Computed values

Task: estimate the HSE06 result for TaO [Fm-3m].
Answer: unit cell volume (Z = 4) 87.81 Å³ and volume per atom 10.98 Å³

Task: estimate the LDA result for CaHf7C4N4 [R3m].
Answer: unit cell volume (hexagonal axes, Z = 3) 567.8 Å³ and volume per atom 11.83 Å³

Q: What does r2SCAN give for Ag2InSbSe4 [Cmme]?
A: The unit cell volume (32 atoms) is 741.5 Å³.

Q: What does r2SCAN+rVV10 give for BaCuSbF [P4/nmm]?
A: The unit cell volume (Z = 2) is 179.1 Å³.

Task: estimate the r2SCAN result for CaZnAsH [R-3m].
Answer: unit cell volume (hexagonal axes, 24 atoms) 426.7 Å³ and volume per atom 17.78 Å³

Q: What does PBE0 give for BeMgSn2As4 [I-42m]?
A: The unit cell volume (16 atoms) is 392.6 Å³ and the volume per atom is 24.53 Å³.

Q: What does revTPSS give for tetragonal Na3PS4?
A: The unit cell volume (16 atoms) is 343.8 Å³ and the volume per atom is 21.49 Å³.

Task: estimate the PBEsol result for VMo3Ru12 [Imm2].
Answer: unit cell volume 436.9 Å³, number of formula units Z 2 and volume per atom 13.65 Å³

Task: estimate the PBE result for Ge4S7Se [R3m].
Answer: unit cell volume (hexagonal axes) 741.5 Å³ and number of formula units Z 3

Q: What does r2SCAN+rVV10 give for As2Se3 [P-3m1]?
A: The unit cell volume (Z = 1) is 117.0 Å³.

Task: estimate the PET-OMat-S (machine-learned potential) result for WGe5C6 [C222].
Answer: unit cell volume 302.1 Å³ and number of atoms in the cell 24

Q: What does HSE06 give for TaVO5 [Pnma]?
A: The unit cell volume is 457.5 Å³, the number of formula units Z is 4 and the volume per atom is 16.34 Å³.

Task: estimate the PET-MAD-S 1.6 (machine-learned potential) result for PdAuAl2 [P-3m1].
Answer: unit cell volume (4 atoms) 70.16 Å³

Q: What does PBEsol give for BaHg [R-3m]?
A: The unit cell volume (hexagonal axes) is 205.1 Å³, the number of formula units Z is 3 and the volume per atom is 34.18 Å³.

Task: estimate the r2SCAN+rVV10 result for Ag4NiTe4 [P-1].
Answer: unit cell volume (72 atoms) 1649 Å³

Task: estimate the rev-vdW-DF2 result for 3R graphite (C).
Answer: unit cell volume (hexagonal axes, 6 atoms) 52.35 Å³